Compound & Method & Remark & Surface band gap (semilocal DFT) [eV] \\
\hline
chalcopyrite copper gallium telluride & a search for surface states (r2SCAN+rVV10) & may differ on a face or cut of like energy & 0.79 \\